r2SCAN+rVV10 run on CaF8HfLi2 (space group I-4, no. 82) finished: unit cell volume (24 atoms) = 268.3 Å³
r²SCAN run on HfIn2 (space group Cmmm, no. 65) finished: cell volume V = 261.0 Å³, number of atoms in the cell = 12, volume per atom = 21.75 Å³
SevenNet-0 (machine-learned potential) run on GaO2Sn (space group R-3m, no. 166) finished: volume of the conventional unit cell (hexagonal axes, Z = 3) = 167.2 Å³
GGA-PBEsol run on C2FeSc (space group Amm2, no. 38) finished: unit cell volume = 81.91 Å³, number of formula units Z = 2, volume per atom = 10.24 Å³
r²SCAN run on CaO6SnTi2 (space group I4mm, no. 107) finished: cell volume = 255.6 Å³, number of formula units Z = 2
RPBE run on Hg4MgSe2Te3 (space group I-4m2, no. 119) finished: volume of the conventional unit cell (20 atoms) = 693.9 Å³
PET-OMAD-S (machine-learned potential) run on Ir2Rh (space group Immm, no. 71) finished: volume of the unit cell (6 atoms) = 83.09 Å³, volume per atom = 13.85 Å³
PET-OMat-S (machine-learned potential) run on Ge2NbTiY2 (space group P-4m2, no. 115) finished: conventional cell volume = 127.3 Å³, number of formula units Z = 1
r²SCAN run on Zn2(BO3)(OH) (space group P21) finished: cell volume = 189.3 Å³, number of atoms in the cell = 16, volume per atom = 11.83 Å³
r²SCAN run on Ga2LiMgNi2 (space group P-3m1, no. 164) finished: conventional cell volume = 76.86 Å³, number of atoms in the cell = 6
SCAN run on CuF6MgNa (space group P312, no. 149) finished: unit cell volume = 107.0 Å³, number of formula units Z = 1
MACE-MPA-0 (machine-learned potential) run on AsGa2Te (space group P63/mmc, no. 194) finished: unit cell volume = 179.2 Å³, number of atoms in the cell = 8
GGA-PBEsol run on C2Hf4InP (space group P-6m2, no. 187) finished: unit-cell volume = 128.3 Å³, number of formula units Z = 1
r²SCAN run on Heusler InNi2Zr (space group Fm-3m, no. 225) finished: cell volume V (16 atoms) = 246.4 Å³
r2SCAN+rVV10 run on Sb2Sc5Te (space group Pnma, no. 62) finished: volume of the conventional unit cell (32 atoms) = 730.9 Å³, volume per atom = 22.84 Å³
r²SCAN run on NiPt2Sr2 (space group Immm, no. 71) finished: unit cell volume (Z = 2) = 222.0 Å³
PET-OMAD-S (machine-learned potential) run on Cu3NaSSe (space group P3m1, no. 156) finished: unit cell volume (6 atoms) = 126.0 Å³, volume per atom = 21.00 Å³
GGA-PBEsol run on AuGa3Sr2 (space group P-6m2, no. 187) finished: volume of the conventional unit cell = 148.2 Å³, number of atoms in the cell = 6
SevenNet-l3i5 (machine-learned potential) run on CaCuSn (space group P4/nmm, no. 129) finished: volume of the unit cell (6 atoms) = 143.8 Å³
HSE06+D3(BJ) run on Pt2S3Se3Ti (space group P3m1, no. 156) finished: conventional cell volume (9 atoms) = 168.8 Å³
r²SCAN run on NbPV2 (space group Cmcm, no. 63) finished: unit-cell volume (16 atoms) = 223.9 Å³, volume per atom = 13.99 Å³
GGA-PBE run on NaHMn2O5 (space group Cm) (remark: not the ground state) finished: volume of the conventional unit cell (Z = 2) = 208.5 Å³
PET-OMat-S (machine-learned potential) run on Cd (space group P6/mmm, no. 191) (remark: doubtful: it relaxed to a cell whose proportions differ from the given one's by over 8%) finished: conventional cell volume = 73.15 Å³, number of atoms in the cell = 3, volume per atom = 24.38 Å³
GGA-PBEsol run on CdB2 (space group P6/mmm) finished: unit-cell volume = 32.37 Å³, number of formula units Z = 1